DFT results

Crystal & Symmetry & Method & Result \\
\hline
Ca$_3$Cu$_2$In$_9$ & No. 71 & r²SCAN & unit cell volume (Z = 2) 670.3 Å³ \\
Ba$_2$CuAu & No. 194 & r²SCAN & unit cell volume (8 atoms) 306.5 Å³; volume per atom 38.31 Å³ \\
Y4Pd3Au & Pmm2 & r²SCAN & unit cell volume 181.7 Å³; number of atoms in the cell 8; volume per atom 22.71 Å³ \\
Sr2CdZnO2S2 & P3m1 & MACE-MPA-0 (machine-learned potential) & unit cell volume (8 atoms) 166.2 Å³ \\
Ba4SbTe2Cl & I4/mmm & PBEsol & unit cell volume 650.5 Å³; number of atoms in the cell 16; volume per atom 40.65 Å³ \\
CuSn & No. 187 & r2SCAN+rVV10 & unit cell volume 39.80 Å³; number of atoms in the cell 2 \\
lead monoselenide & No. 63 & rVV10 & unit cell volume (8 atoms) 238.8 Å³ \\
TlYTe$_2$ & No. 166 & r²SCAN & unit cell volume (hexagonal axes) 419.5 Å³; number of formula units Z 3 \\